r²SCAN+U run on cubic SrNi₃Rh₄O₁₂ (No. 204) finished: field gradient's asymmetry (Rh) = 0.00, field gradient Vzz (O) = -10.2 ×10²¹ V/m², field gradient's asymmetry (O) = 0.73, quadrupole coupling size (O) = 6.30 MHz, highest NQR line (O) = 1.74 MHz
DFT-r2SCAN run on KNa4Cu3Cl12 (Im-3) finished: field gradient's asymmetry (Cu) = 0.04, quadrupole coupling size (Cu) = 54.8 MHz, highest NQR line (Cu) = 27.4 MHz, field gradient Vzz (Cl) = 17.2 ×10²¹ V/m², field gradient's asymmetry (Cl) = 0.31, quadrupole coupling size (Cl) = 33.9 MHz
DFT-r2SCAN run on rhombohedral Y₂Pt₆CuB (No. 166) finished: field gradient's asymmetry (B) = 0.00, quadrupole coupling size (B) = 0.370 MHz, highest NQR line (B) = 0.185 MHz
DFT-r2SCAN run on TiCo2Au (P4/mmm) finished: field gradient's asymmetry (Ti) = 0.00, field gradient Vzz (Co) = -1.04 ×10²¹ V/m²